{"formula": "Sc5SiTe4", "sg": "I4/m", "xc": "DFT (PBEsol)", "volume of the unit cell (Z = 2) [Å³]": 471.4}
{"formula": "Cu4PdSn", "sg": "C2", "xc": "DFT (r2SCAN)", "volume of the conventional unit cell (12 atoms) [Å³]": 164.2}
{"formula": "Pt3Hg", "sg": "Pm-3m, #221", "xc": "DFT (r2SCAN)", "cell volume V [Å³]": 65.92, "number of formula units Z": 1, "volume per atom [Å³]": 16.48}
{"formula": "rock-salt InSe", "sg": "Fm-3m", "xc": "DFT (PBEsol)", "unit cell volume (8 atoms) [Å³]": 195.6}